{"formula": "hexagonal LaNbNi2Si2", "sg": "P-6m2, #187", "xc": "DFT-r2SCAN", "magnetic moment [μB/formula unit]": 0.00}
{"formula": "rhombohedral Fe2O3", "sg": "R-3c, #167", "xc": "DFT-HSE06", "remark": "doubtful: the run may have ended in a false, metastable or unconverged electronic or spin state; other calculations of this phase find no net moment", "magnetic moment [μB/formula unit]": 2.0}
{"formula": "CuAu-I ordered InGaAs2", "sg": "P-4m2", "xc": "DFT-r2SCAN", "magnetic moment [μB/formula unit]": 0.00}
{"formula": "tetragonal TaOs2", "sg": "I41/amd, #141", "xc": "DFT-r2SCAN", "magnetic moment [μB/formula unit]": 0.00}
{"formula": "cubic GdIn3", "sg": "Pm-3m, #221", "xc": "LAK", "remark": "in its own antiferromagnetic order", "magnetic moment [μB/formula unit]": 0.00}
{"formula": "rhombohedral GaSi", "sg": "R-3m, #166", "xc": "DFT-r2SCAN", "magnetic moment [μB/formula unit]": 0.00}
{"formula": "hexagonal YAs", "sg": "P-6m2, #187", "xc": "DFT-r2SCAN", "magnetic moment [μB/formula unit]": 0.00}
{"formula": "FrGdZnPo3", "sg": "Cmcm", "xc": "r2SCAN+rVV10", "magnetic moment [μB/formula unit]": 0.00}
{"formula": "hexagonal Ti3SiC2", "sg": "P63/mmc, #194", "xc": "DFT-r2SCAN", "magnetic moment [μB/formula unit]": 0.00}
{"formula": "V2InSbO6", "sg": "P1", "xc": "DFT-r2SCAN", "magnetic moment [μB/formula unit]": 0.00}
{"formula": "tetragonal Ta4NiGa", "sg": "P4/mcc, #124", "xc": "DFT-r2SCAN", "magnetic moment [μB/formula unit]": 0.00}
{"formula": "monoclinic CrFe2Pd4", "sg": "C2/m, #12", "xc": "DFT-r2SCAN", "remark": "the magnetic order is undecided", "magnetic moment [μB/formula unit]": 3.76}
{"formula": "cubic BiXeBr3", "sg": "I4132, #214", "xc": "DFT-r2SCAN", "magnetic moment [μB/formula unit]": 0.00}
{"formula": "tetragonal Mn3CoPd2", "sg": "P4/mmm, #123", "xc": "WC", "magnetic moment [μB/formula unit]": 13.44}
{"formula": "hexagonal Re2Ga", "sg": "P63/mmc, #194", "xc": "DFT-r2SCAN", "magnetic moment [μB/formula unit]": 0.00}
{"formula": "triclinic KPbVO4", "sg": "P-1, #2", "xc": "DFT-r2SCAN", "magnetic moment [μB/formula unit]": 0.00}
{"formula": "orthorhombic CsPbPdF6", "sg": "Imma, #74", "xc": "DFT-r2SCAN", "magnetic moment [μB/formula unit]": 0.00}
{"formula": "LiMg2Ag2", "sg": "Cmcm", "xc": "DFT-r2SCAN", "magnetic moment [μB/formula unit]": 0.00}
{"formula": "hexagonal ZrMn6GaGe5", "sg": "P-6m2, #187", "xc": "DFT-r2SCAN", "magnetic moment [μB/formula unit]": 0.00}
{"formula": "tetragonal Ba3VO5", "sg": "P4/ncc, #130", "xc": "r2SCAN+U", "remark": "the magnetic order is undecided", "magnetic moment [μB/formula unit]": 0.00}
{"formula": "tetragonal ScPt6Sb", "sg": "P4/mmm, #123", "xc": "r2SCAN+rVV10", "magnetic moment [μB/formula unit]": 0.00}
{"formula": "hexagonal Co2AgCu", "sg": "P-6m2, #187", "xc": "DFT (LDA)", "remark": "another spin order may be lower", "magnetic moment [μB/formula unit]": 2.99}
{"formula": "In3AsSe6", "sg": "P-1", "xc": "HSE06+D3", "magnetic moment [μB/formula unit]": 0.00}
{"formula": "monoclinic ClF3", "sg": "P21/c, #14", "xc": "DFT-r2SCAN", "magnetic moment [μB/formula unit]": 0.00}
{"formula": "tetragonal RuPdGe", "sg": "P4/nmm, #129", "xc": "DFT-PBEsol", "magnetic moment [μB/formula unit]": 0.00}
{"formula": "monoclinic Tl2HfS3", "sg": "P21/m, #11", "xc": "DFT-r2SCAN", "magnetic moment [μB/formula unit]": 0.00}
{"formula": "rhombohedral Ce8Re13B12", "sg": "R-3m, #166", "xc": "DFT-r2SCAN", "magnetic moment [μB/formula unit]": 0.00}
{"formula": "rhombohedral Ca2N", "sg": "R-3m, #166", "xc": "DFT-r2SCAN", "magnetic moment [μB/formula unit]": 0.00}
{"formula": "trigonal FeAs2O6", "sg": "P-31m, #162", "xc": "r2SCAN+U", "magnetic moment [μB/formula unit]": 0.00}
{"formula": "LuWO4", "sg": "P2/c", "xc": "r2SCAN+U", "magnetic moment [μB/formula unit]": 0.00}
{"formula": "V2O5", "sg": "R-3m", "xc": "DFT-r2SCAN", "magnetic moment [μB/formula unit]": 0.00}
{"formula": "tetragonal BaCuO2", "sg": "P4/nmm, #129", "xc": "BEEF-vdW", "magnetic moment [μB/formula unit]": 0.39}